Simulation summary

1. beta-yttrium disilicate, substitutional Ni impurity at the Y site: r2SCAN with HSE06 band edges unpaired electrons (charge +1) 0.00, unpaired electrons (charge 0) 3, unpaired electrons (charge -1) 2, unpaired electrons (charge -2) 1, unpaired electrons (charge -3) 0.00
2. CuAlIBr3 (P1): r2SCAN+rVV10 field gradient Vzz (Cu) 0.69 ×10²¹ V/m², field gradient's asymmetry (Cu) 0.66, quadrupole coupling size (Cu) 3.67 MHz, highest NQR line (Cu) 1.96 MHz, field gradient Vzz (Al) 0.186 ×10²¹ V/m², field gradient's asymmetry (Al) 0.34
3. orthorhombic cobalt monoboride (110)/orthorhombic strontium stannate (010), coincidence cell 4: r2SCAN+rVV10 (remark: this method failed a lab check: work of separation) work of separation 2.67 J/m²
4. Na$_6$TiBr$_8$ (R$\bar{3}$m, #166): DFT-HSE06 sizes of the largest moments within atomic spheres (Ti) 1.65 μB
5. LaRhF$_6$ (R$\bar{3}$, #148): DFT-PBEsol (remark: doubtful) lowest optical phonon at the zone centre (negative if imaginary) 97.41 cm⁻¹
6. Ir$_4$B (R$\bar{3}$m, #166): PET-OMAD-S (machine-learned potential) volume 13 Å³ per atom
7. (010)-oriented C$_8$H$_{40}$N$_4$O$_{16}$P$_4$ surface (P2$_1$/c, #14), H termination above H, CH (out of CH$_3$), O (out of PO), H (out of H$_2$N), O, HN (out of H$_2$N), P (out of PO), 2 H (out of CH$_3$), CHO and O: r2SCAN+rVV10 surface energy 0.3 J/m²
8. Cu$_2$Al$_2$SeS$_3$ (C2, #5), substitutional Mg impurity at the Al site, at the allowed chemical potentials that minimize its formation energy: r2SCAN with HSE06 band edges formation energy with Fermi level at valence band top (charge 0) 1.35 eV, formation energy with Fermi level at valence band top (charge -1) 1.44 eV